Simulation summary

DFT-r2SCAN run on HoPd2Pb (space group Pmmn, No. 59) (remark: 4f moments left out) finished: net moment per formula unit = 0.00 μB
r²SCAN+rVV10 run on K2SrAl4Si4 (space group I4/mmm) finished: net moment per formula unit = 0.00 μB
r²SCAN+rVV10 run on Sr2MgN2 (space group I4/mmm, No. 139) finished: net moment per formula unit = 0.00 μB
DFT (LDA) run on CrAsTe (space group P2_13, No. 198) finished: net moment per formula unit = 3.0 μB
r²SCAN+rVV10 run on Sr3PtZn2Ge3 (space group P-6m2) (remark: the magnetic order is undecided) finished: net moment per formula unit = 0.00 μB
DFT-r2SCAN run on K2Si4O9 (space group P6_3/m, No. 176) finished: net moment per formula unit = 0.00 μB
DFT-r2SCAN run on 6H-BaRuO3 (space group P63/mmc) finished: net moment per formula unit = 2.0 μB
DFT-r2SCAN run on Mn3Si (space group I4/mmm) finished: net moment per formula unit = 1.09 μB
DFT-PBE run on CaMn2Al9 (space group P6/mmm) finished: net moment per formula unit = 0.00 μB
BLYP+SOC run on Ru6ZnGaSn4 (space group P6/mmm, No. 191) (remark: another spin order may be lower) finished: net moment per formula unit = 2.28 μB
vdW-DF-C09 run on Mn4CoAl5 (space group P4/mmm, No. 123) (remark: other calculations of this phase find no net moment) finished: net moment per formula unit = 8.80 μB
DFT-r2SCAN run on KLi2As (space group Pmmn, No. 59) finished: net moment per formula unit = 0.00 μB
DFT-r2SCAN run on ScMnCo4 (space group F-43m, No. 216) finished: net moment per formula unit = 9.85 μB
DFT-r2SCAN run on Ir3Pd3Pt4H2 (space group P-4m2, No. 115) finished: net moment per formula unit = 0.00 μB
DFT-r2SCAN run on Tl2Ti2O7 (space group P2_1/m, No. 11) finished: net moment per formula unit = 0.00 μB
DFT-r2SCAN run on UNi (space group P63/mmc) (remark: the magnetic order is undecided) finished: net moment per formula unit = 0.71 μB